First-principles data

orthorhombic Al2 Ca2 O9 Sn2 [#60], Al-on-Sn antisite (Al_Sn) by r2SCAN with HSE06 band edges -> transition level above valence band (+2/+1) 0.69 eV, transition level below conduction band (+2/+1) 4.14 eV, transition level below conduction band (+1/0) 4.08 eV, transition level above valence band (0/-1) 1.44 eV, transition level below conduction band (0/-1) 3.39 eV
monoclinic Bi3 Sc1 Se6 [#11], electron transport by HSE06 with spin–orbit coupling -> Seebeck coefficient at 300 K (doping 1e+18 per cm³) -459 μV/K, Seebeck coefficient at 300 K (doping 1e+19 per cm³) -272 μV/K, Seebeck coefficient at 300 K (doping 1e+20 per cm³) -116 μV/K, Seebeck coefficient at 300 K (doping 1e+21 per cm³) 1 μV/K
cubic Co2 Ge1 Zn1 [#225], (111)-oriented surface, Zn-terminated, with Co beneath by r2SCAN -> work function 4.4 eV
KSr2InBr6 [R3] by HSE06 -> computed band gap 4.3 eV
Ba3Cd2Sb4 [C2/m], holes by HSE06 with spin–orbit coupling -> Seebeck coefficient at 600 K (doping 1e+18 per cm³) -14 μV/K, Seebeck coefficient at 600 K (doping 1e+19 per cm³) -11 μV/K, Seebeck coefficient at 600 K (doping 1e+20 per cm³) 28 μV/K, Seebeck coefficient at 600 K (doping 1e+21 per cm³) 29 μV/K
rhombohedral K3 Se3 Ta1 Te1 [#160] by HSE06 -> computed least direct gap 2.74 eV, computed band gap with spin-orbit coupling 2.56 eV, computed least direct gap with spin-orbit coupling 2.56 eV
Y2IrGe2 [P4/mbm] by r2SCAN -> colour CIELAB (L*) 72, colour CIELAB (a*) -1, colour CIELAB (b*) -2, colour CIELAB (C*) 2
rhombohedral As2 Se2 Te1 [#160] by r2SCAN -> volume 26 Å³ per atom